DFT results

Within r2SCAN meta-GGA, monoclinic Tm<sub>2</sub>Cr<sub>2</sub>C<sub>3</sub> [C2/m] is found to have a total mag. moment w/o 4f contribution of 0.00 μB per formula unit.

Within r2SCAN meta-GGA, hexagonal PrVGe<sub>3</sub> [P6<sub>3</sub>/mmc] is found to have a total mag. moment w/o 4f contribution of 0.00 μB per formula unit.

monoclinic Tl<sub>2</sub>Sm<sub>2</sub>NpS<sub>6</sub> [C2/m] was studied in r2SCAN+rVV10, where its total mag. moment w/o 4f contribution equals 0.00 μB per formula unit.

Within r2SCAN+U, tetragonal TbCdCr<sub>2</sub>O<sub>8</sub> [I-4m2] (remark: 4f levels left out) is found to have a total mag. moment w/o 4f contribution of 1 μB per formula unit, a magnetisation excluding the 4f contribution of 0.073 T and a percentage spin polarisation at E<sub>F</sub> without 4f moments of 100.